Computed values

When ordered WSe<sub>0.25</sub>Te<sub>1.75</sub> (space group Pm, monoclinic) is calculated with r2SCAN+rVV10, the average W-site bond length (6 nearest neighbors) is 2.703 angstrom.